| compound | space group | method | result |
|---|---|---|---|
| ZrIr2Li | P4/mmm, #123 | LAK | volume of the unit cell (4 atoms) 62.77 Å³ |
| La3AgN3 | P4/mmm, #123 | PET-OMat-S (machine-learned potential) | volume of the unit cell 131.5 Å³; number of formula units Z 1 |
| Zr2S | P-3m1, #164 | PET-MAD-S 1.6 (machine-learned potential) | cell volume (Z = 1) 60.96 Å³ |
| TiSiC2 | P3m1 | PBEsol | volume of the unit cell (Z = 2) 92.68 Å³; volume per atom 11.58 Å³ |
| SrIn2SnN4 | P3_121, #152 | r2SCAN | volume of the unit cell 391.4 Å³; number of formula units Z 3; volume per atom 16.31 Å³ |
| CaCuAgSi2 | I-4m2, #119 | N12 | unit cell volume 168.4 Å³; number of atoms in the cell 10 |
| KAuBiBr | P4/nmm | optB86b-vdW | unit cell volume (8 atoms) 270.0 Å³; volume per atom 33.75 Å³ |
| ScCrCl6 | P-31c | r²SCAN+U+rVV10 | unit cell volume (16 atoms) 383.8 Å³ |
| SnGe7 | Cm, #8 | PET-MAD-S 1.6 (machine-learned potential) | unit cell volume 392.0 Å³; number of formula units Z 2 |
| Ba3SiAlSn2 | Imm2, #44 | r²SCAN+D3(BJ)-ATM+SOC | unit cell volume (14 atoms) 477.1 Å³ |
| InGaPSb | P2221 | PBEsol | unit cell volume (8 atoms) 214.6 Å³ |
| Ni3RuAl4 | Im-3m, #229 | r2SCAN | cell volume (Z = 2) 194.6 Å³ |
| Mn2BiAs | P-6m2, #187 | MACE-MPA-0 (machine-learned potential) | unit cell volume (Z = 1) 79.58 Å³ |
| Ca2CuAu3Ga4 | P-4m2, #115 | r2SCAN | unit cell volume 195.8 Å³; number of formula units Z 1 |
| Ba3Ru2TaO9 | P63/mmc | r2SCAN | unit cell volume (30 atoms) 406.2 Å³ |
| hcp Pt | P63/mmc | PBE | volume of the conventional unit cell (2 atoms) 31.43 Å³ |